According to r2SCAN, monoclinic Sn₄Pt₂Pd (C2/m, No. 12) has a Pd 4d orbital occupancy per atom of 9.3, an occupied Pd 4d band center relative to the Fermi level of -3.60 eV, a Pt 5d orbital occupancy per atom of 9.0, an occupied Pt 5d band center relative to the Fermi level of -3.69 eV, a Sn 5s orbital occupancy per atom of 1.5 and an occupied Sn 5s band center relative to the Fermi level of -7.34 eV.
According to r2SCAN, Ba3(BO3)2 (R-3c) has a Ba 5p orbital occupancy per atom of 5.9, a Ba 5p-band center vs. VBM (occupied states) of -10.40 eV, a B 2p orbital occupancy per atom of 1.0, a B 2p-band center vs. VBM (occupied states) of -3.43 eV, an O 2p orbital occupancy per atom of 5.2 and an O 2p-band center vs. VBM (occupied states) of -1.85 eV.
At the r2SCAN level, trigonal Ta₆TiCs₂O₁₈ (P3̄m1, No. 164) shows a Cs 5p orbital occupancy per atom of 6.0, a Cs 5p-band center vs. VBM (occupied states) of -6.15 eV, a Ti 3d orbital occupancy per atom of 1.9, a Ti 3d-band center vs. VBM (occupied states) of -3.07 eV, a Ta 5d orbital occupancy per atom of 2.3 and a Ta 5d-band center vs. VBM (occupied states) of -3.49 eV.
At the r2SCAN level, cubic BiAu₄Ag (F4̄3m, No. 216) shows an Ag 4d orbital occupancy per atom of 9.9, an occupied Ag 4d band center relative to the Fermi level of -4.21 eV, an Au 5d orbital occupancy per atom of 9.8, an occupied Au 5d band center relative to the Fermi level of -4.25 eV, a Bi 6s orbital occupancy per atom of 2.0 and an occupied Bi 6s band center relative to the Fermi level of -10.93 eV.
At the r2SCAN level, monoclinic InNb₂Ta₃ (C2/m, No. 12) shows a Ta 5d orbital occupancy per atom of 3.9, an occupied Ta 5d band center relative to the Fermi level of -1.78 eV, a Nb 4d orbital occupancy per atom of 4.3, an occupied Nb 4d band center relative to the Fermi level of -1.73 eV, an In 5s orbital occupancy per atom of 1.0 and an occupied In 5s band center relative to the Fermi level of -6.49 eV.
At the r2SCAN+U+rVV10 level, monoclinic CuSb₂Xe₂F₁₆ (P2₁/c, No. 14) shows a Cu 3d orbital occupancy per atom of 9.0, a Cu 3d-band center vs. VBM (occupied states) of -2.84 eV, a Sb 5s orbital occupancy per atom of 0.6, a Sb 5s-band center vs. VBM (occupied states) of -7.83 eV, a Sb 5p orbital occupancy per atom of 0.8 and a Sb 5p-band center vs. VBM (occupied states) of -4.54 eV.
According to r2SCAN, Sc5AgIn4 (P4/mmm) has an In 5p orbital occupancy per atom of 2.5 and an occupied In 5p band center relative to the Fermi level of -2.54 eV.
At the r2SCAN level, rhombohedral SnNi₂Ti₂Sb (R3m, No. 160) shows a Ti 3d orbital occupancy per atom of 2.9, an occupied Ti 3d band center relative to the Fermi level of -2.62 eV, a Ni 3d orbital occupancy per atom of 8.9, an occupied Ni 3d band center relative to the Fermi level of -3.15 eV, a Sn 5s orbital occupancy per atom of 1.4 and an occupied Sn 5s band center relative to the Fermi level of -8.76 eV.
At the r2SCAN+rVV10 level, orthorhombic SnLa₃Sb (Cmmm, No. 65) shows a Sn 5p orbital occupancy per atom of 2.9, an occupied Sn 5p band center relative to the Fermi level of -1.50 eV, a Sb 5s orbital occupancy per atom of 1.5, an occupied Sb 5s band center relative to the Fermi level of -9.18 eV, a Sb 5p orbital occupancy per atom of 3.6 and an occupied Sb 5p band center relative to the Fermi level of -2.46 eV.
At the r2SCAN level, tetragonal SnNi₉Ta₂ (P4/mmm, No. 123) shows a Ta 5d orbital occupancy per atom of 4.1, an occupied Ta 5d band center relative to the Fermi level of -4.09 eV, a Ni 3d orbital occupancy per atom of 8.8, an occupied Ni 3d band center relative to the Fermi level of -2.64 eV, a Sn 5s orbital occupancy per atom of 1.4 and an occupied Sn 5s band center relative to the Fermi level of -8.90 eV.
According to r2SCAN, orthorhombic Sn₂GaPd₈ (Immm, No. 71) has a Sn 5s orbital occupancy per atom of 1.3, an occupied Sn 5s band center relative to the Fermi level of -8.18 eV, a Sn 5p orbital occupancy per atom of 2.5 and an occupied Sn 5p band center relative to the Fermi level of -4.00 eV.
At the r2SCAN+U level, trigonal TaSnCrO₆ (P3̄1c, No. 163) shows a Cr 3d orbital occupancy per atom of 4.0, a Cr 3d-band center vs. VBM (occupied states) of -2.13 eV, a Sn 5s orbital occupancy per atom of 0.6, a Sn 5s-band center vs. VBM (occupied states) of -7.05 eV, a Sn 5p orbital occupancy per atom of 0.9 and a Sn 5p-band center vs. VBM (occupied states) of -4.61 eV.
According to r2SCAN+rVV10, Sr2LaAl2Sb4 (C2/m) has a La 5d orbital occupancy per atom of 2.1, a La 4f orbital occupancy per atom of 0.2, an occupied La 4f band center relative to the Fermi level of -1.98 eV, an Al 3p orbital occupancy per atom of 1.9, a Sb 5s orbital occupancy per atom of 1.6 and an occupied Sb 5s band center relative to the Fermi level of -9.87 eV.
According to r2SCAN, Mn2Co5GeB2 (P4/mbm) has a Ge 4p orbital occupancy per atom of 3.0, an occupied Ge 4p band center relative to the Fermi level of -4.63 eV, a B 2p orbital occupancy per atom of 2.7 and an occupied B 2p band center relative to the Fermi level of -4.56 eV.
At the r2SCAN level, hexagonal Sn₃Rh₉Ca₃Si₂ (P6̄2m, No. 189) shows a Rh 4d orbital occupancy per atom of 8.6, an occupied Rh 4d band center relative to the Fermi level of -2.37 eV, a Sn 5s orbital occupancy per atom of 1.3, an occupied Sn 5s band center relative to the Fermi level of -8.24 eV, a Sn 5p orbital occupancy per atom of 2.7 and an occupied Sn 5p band center relative to the Fermi level of -3.55 eV.
According to r2SCAN, orthorhombic Sn₂AlMg₃ (Cmmm, No. 65) has an Al 3p orbital occupancy per atom of 2.7, an occupied Al 3p band center relative to the Fermi level of -3.38 eV, a Sn 5s orbital occupancy per atom of 1.7, an occupied Sn 5s band center relative to the Fermi level of -7.33 eV, a Sn 5p orbital occupancy per atom of 3.4 and an occupied Sn 5p band center relative to the Fermi level of -3.13 eV.
According to r2SCAN+rVV10, monoclinic ZnAs₂F₈ (C2/c, No. 15) has a Zn 3d orbital occupancy per atom of 10, a Zn 3d-band center vs. VBM (occupied states) of -3.49 eV, an As 4s orbital occupancy per atom of 1.6, an As 4s-band center vs. VBM (occupied states) of -6.29 eV, an As 4p orbital occupancy per atom of 1.3 and an As 4p-band center vs. VBM (occupied states) of -4.27 eV.
At the r2SCAN+rVV10 level, monoclinic RhNi₅Te₁₂ (C2/m, No. 12) shows a Te 5p orbital occupancy per atom of 4.2 and an occupied Te 5p band center relative to the Fermi level of -3.51 eV.
At the r2SCAN level, monoclinic Sn₃W₂Sc₄C₃ (C2/c, No. 15) shows a Sc 3d orbital occupancy per atom of 1.9, an occupied Sc 3d band center relative to the Fermi level of -2.74 eV, a W 5d orbital occupancy per atom of 4.9, an occupied W 5d band center relative to the Fermi level of -3.29 eV, a Sn 5s orbital occupancy per atom of 1.5 and an occupied Sn 5s band center relative to the Fermi level of -7.75 eV.
At the r2SCAN+rVV10 level, K3La2DyTe6 (C2/m) shows a K 3p orbital occupancy per atom of 6.0, a K 3p-band center vs. VBM (occupied states) of -13.50 eV, a La 5d orbital occupancy per atom of 1.8, a La 4f orbital occupancy per atom of 0.2, a La 4f-band center vs. VBM (occupied states) of -0.80 eV and a Dy 5d orbital occupancy per atom of 1.8.
According to r2SCAN, layered hexagonal MoMgN₂ has a Mo 4d orbital occupancy per atom of 4.3, a Mo 4d-band center vs. VBM (occupied states) of -4.51 eV, a N 2p orbital occupancy per atom of 4.4 and a N 2p-band center vs. VBM (occupied states) of -5.00 eV.
At the r2SCAN level, Mg6InGa3 (P21/m) shows a Ga 4p orbital occupancy per atom of 3.0 and an occupied Ga 4p band center relative to the Fermi level of -2.90 eV.
At the r2SCAN level, tetragonal Cu₂YO₄ (I4₁/a, No. 88) shows an Y 4d orbital occupancy per atom of 1.1, an Y 4d-band center vs. VBM (occupied states) of -3.85 eV, a Cu 3d orbital occupancy per atom of 9.1, a Cu 3d-band center vs. VBM (occupied states) of -3.18 eV, an O 2p orbital occupancy per atom of 5.0 and an O 2p-band center vs. VBM (occupied states) of -3.52 eV.
According to r2SCAN, monoclinic TaMn₂Na₃Se₆ (C2/m, No. 12) has a Mn 3d orbital occupancy per atom of 5.3, a Mn 3d-band center vs. VBM (occupied states) of -2.93 eV, a Ta 5d orbital occupancy per atom of 3.4, a Se 4p orbital occupancy per atom of 4.9 and a Se 4p-band center vs. VBM (occupied states) of -2.78 eV.